{"compound": "Pb4RbCs3I12", "space_group": "Pm", "method": "AM05", "remark": "doubtful: it includes the strain energy of another functional's geometry", "energy of mixing from CsPbI3 and RbPbI3 in the Pnma structure [meV/atom]": -0.079}